First-principles data

Within PET-MAD-S 1.6 (machine-learned potential), Sc2Al (P6_3/mmc, hexagonal) is found to have a cell volume of 127.7 Å³ and a number of formula units Z of 2.
Within PET-OMAD-S+D3(BJ) (machine-learned potential), Ca2CuO2Cl (R-3m, rhombohedral) is found to have a cell volume (hexagonal axes, Z = 3) of 307.9 Å³.
Y4As3P (Pm-3m, cubic) was studied in PET-OMAD-S (machine-learned potential), where its cell volume equals 186.9 Å³ and its number of formula units Z equals 1.
Within r2SCAN meta-GGA, KAlBi (C2/m, monoclinic) is found to have a cell volume of 418.0 Å³, a number of formula units Z of 4 and a volume per atom of 34.83 Å³.